## Cr1 K3 O8 (I4̄2m)
PBEsol+SOC results
net moment: 1.00 μB per formula unit

## Bi2 Li1 (Pnnm)
r2SCAN meta-GGA results
net moment: 0.00 μB per formula unit

## Ho2Ni2Bi (Cmmm)
r2SCAN meta-GGA results
remark: 4f moments left out
net moment: 0.00 μB per formula unit

## Cr2 K4 O7 (C2)
r2SCAN+U results
net moment: 2.00 μB per formula unit

## Rb1 Sb3 Te5 (Pnma)
r2SCAN+rVV10 results
net moment: 0.00 μB per formula unit

## Cl4 F2 Rb2 V1 (C2/m)
HSE06 hybrid DFT results
remark: other calculations of this phase find no net moment
net moment: 1.00 μB per formula unit

## As2 O8 Pb1 Pu1 (C2/m)
r2SCAN meta-GGA results
net moment: 4.00 μB per formula unit

## Al3 Cu2 Fe1 Te8 Zn1 (Cmm2)
r2SCAN+rVV10 results
net moment: 0.00 μB per formula unit

## K2 O4 Pt1 Ra1 (I4̄m2)
r2SCAN meta-GGA results
net moment: 0.00 μB per formula unit

## Mg3 O4 Zn1 (Pm3̄m)
r2SCAN meta-GGA results
net moment: 0.00 μB per formula unit

## Bi1 Pd6 Zr1 (Fm3̄m)
r2SCAN meta-GGA results
net moment: 0.00 μB per formula unit

## Ge3 Ru2 (P4̄c2)
r2SCAN meta-GGA results
net moment: 0.00 μB per formula unit

## Cu2 Se3 Ti1 (C2/m)
HSE06 hybrid DFT results
net moment: 0.00 μB per formula unit

## La2 Ni9 Sb1 (Cmmm)
r2SCAN meta-GGA results
net moment: 1.08 μB per formula unit

## Ga2 Mg1 O4 (P4₁22)
HSE06 hybrid DFT results
net moment: 0.00 μB per formula unit

## Ag3 Au1 In1 (Pnma)
r2SCAN meta-GGA results
net moment: 0.00 μB per formula unit